First-principles data

| compound | symmetry | method | result |
|---|---|---|---|
| Fe6RhPt | P4/mmm, no. 123 | DFT (r2SCAN) | average Bader volume of Fe 11.2 Å3; average Bader volume of Rh 16.2 Å3; average Bader volume of Pt 18.9 Å3 |
| Sb3As | R-3m, no. 166 | r2SCAN+rVV10 | average Bader volume of Sb 27.3 Å3; average Bader volume of As 24.1 Å3 |
| AgCuOTe | P4/nmm, no. 129 | DFT (r2SCAN) | average Bader volume of Ag 19.8 Å3; average Bader volume of Cu 11.6 Å3; average Bader volume of O 13.5 Å3; average Bader volume of Te 33.3 Å3 |
| Sr2ZrF8 | C2/m, no. 12 | DFT (r2SCAN) | average Bader volume of Sr 15.9 Å3; average Bader volume of Zr 9.6 Å3; average Bader volume of F 13.2 Å3 |
| TlFeTiS3 | P-1 | DFT (r2SCAN) | average Bader volume of Tl 29.6 Å3; average Bader volume of Fe 11.6 Å3; average Bader volume of Ti 9.4 Å3; average Bader volume of S 25.4 Å3 |
| Ti6AgBi2 | P-62m, no. 189 | DFT (r2SCAN) | average Bader volume of Ti 13.9 Å3; average Bader volume of Ag 26.3 Å3; average Bader volume of Bi 31.8 Å3 |
| CaScGa | P4/nmm, no. 129 | DFT (r2SCAN) | average Bader volume of Ca 17.6 Å3; average Bader volume of Sc 14.0 Å3; average Bader volume of Ga 47.3 Å3 |
| Bi2Cu2Al2S3Cl8 | P6_3/m, no. 176 | r2SCAN+rVV10 | average Bader volume of Bi 23.5 Å3; average Bader volume of Cu 15.6 Å3; average Bader volume of Al 4.5 Å3; average Bader volume of S 23.8 Å3; average Bader volume of Cl 31.0 Å3 |